First-principles data

Q: What does HSE06 give for LiSiBO4 (space group I-4, tetragonal)?
A: The calculated E_gap is 8.59 eV.